First-principles data

Ba5 In1 Pt2 (Immm, #71) by r²SCAN => interband part of Im ε(ω) at a photon energy of 3 eV 5.8, interband part of Im ε(ω) at a photon energy of 5 eV 4.3
Au6 Ba1 Si2 (P4/mmm, #123) by r²SCAN => interband part of Im ε(ω) at a photon energy of 3 eV 10, interband part of Im ε(ω) at a photon energy of 5 eV 5.1
Ba1 Ca2 Pt1 (Cmcm, #63) by r²SCAN => interband part of Im ε(ω) at a photon energy of 3 eV 4.5, interband part of Im ε(ω) at a photon energy of 5 eV 3.6
ordered LaGa₀.₅Al₀.₅ (P4/mmm, #123) by r²SCAN => interband part of Im ε(ω) at a photon energy of 0.5 eV 6.1, interband part of Im ε(ω) at a photon energy of 0.75 eV 25, interband part of Im ε(ω) at a photon energy of 1 eV 44, interband part of Im ε(ω) at a photon energy of 1.25 eV 55, interband part of Im ε(ω) at a photon energy of 1.5 eV 44, interband part of Im ε(ω) at a photon energy of 2 eV 21
As1 Ba1 Pd2 Sn1 (I4/mmm, #139) by r²SCAN => interband part of Im ε(ω) at a photon energy of 0.5 eV 42, interband part of Im ε(ω) at a photon energy of 0.75 eV 34, interband part of Im ε(ω) at a photon energy of 1 eV 28, interband part of Im ε(ω) at a photon energy of 1.25 eV 18, interband part of Im ε(ω) at a photon energy of 1.5 eV 13, interband part of Im ε(ω) at a photon energy of 2 eV 12
Bi1 Mn1 Pt5 (P4/mmm, #123) by r²SCAN => interband part of Im ε(ω) at a photon energy of 3 eV 14, interband part of Im ε(ω) at a photon energy of 5 eV 5.9
Ca2 Ge3 Pd1 (Fmmm, #69) by r²SCAN => interband part of Im ε(ω) at a photon energy of 3 eV 12, interband part of Im ε(ω) at a photon energy of 5 eV 6.4
Ag8 Al4 Ca1 (I4/mmm, #139) by r²SCAN => interband part of Im ε(ω) at a photon energy of 3 eV 8.3, interband part of Im ε(ω) at a photon energy of 5 eV 4.8